{"compound": "Ba3Au2Zn2Sb4", "space_group": "P-3m1", "method": "r²SCAN+rVV10", "total spin moment per formula unit [μB]": 0.00}
{"compound": "CrTe₅", "space_group": "Cmcm, orthorhombic", "method": "rev-vdW-DF2", "remark": "another spin order may be lower", "total spin moment per formula unit [μB]": 2.06}
{"compound": "Mn₃B₂", "space_group": "P4/mbm, tetragonal", "method": "DFT-r2SCAN", "total spin moment per formula unit [μB]": 5.61}
{"compound": "Ni₃Fe", "space_group": "P2/m, monoclinic", "method": "DFT-r2SCAN", "remark": "another spin order may be lower", "total spin moment per formula unit [μB]": 4.98}